strained cells' stresses (r2SCAN) gives Os1 Ru1 Si1 Zr1 (P4/nmm) (temperature: 300, bands: hse06, carriers: holes, doping: 19) a P-wave modulus M as provided to AMSET of 396 GPa. strained cells' stresses (r2SCAN) gives ordered Sn0.5Ge0.5Te (R3m) (temperature: 600, bands: hse06, carriers: electrons, doping: 19) a P-wave modulus M as provided to AMSET of 57 GPa. strained cells' stresses (r2SCAN+rVV10) predicts that ordered SrSe0.75S0.25 (R-3m) has a P-wave modulus M as provided to AMSET of 91 GPa. r²SCAN predicts that Cu3 Po4 Ta1 (P-43m) (temperature: 900, carriers: electrons, doping: 19) has a P-wave modulus M as provided to AMSET of 58 GPa. strained cells' stresses (r2SCAN+rVV10) predicts that ordered Mg0.4Cd0.2Zn0.4Se (Imm2) has a P-wave modulus M as provided to AMSET of 85 GPa. strained cells' stresses (r2SCAN+rVV10) predicts that Cd4ZnSe5 (I-4) (temperature: 900, bands: hse06, carriers: electrons, doping: 19) has a P-wave modulus M as provided to AMSET of 79 GPa. strained cells' stresses (r2SCAN+rVV10) predicts that CuHg2AlTe4 (I-4) (temperature: 900, bands: hse06, carriers: electrons, doping: 19) has a P-wave modulus M as provided to AMSET of 76 GPa. strained cells' stresses (r2SCAN) predicts that Li2 Se3 Si1 (Cmc21) has a P-wave modulus M as provided to AMSET of 52 GPa.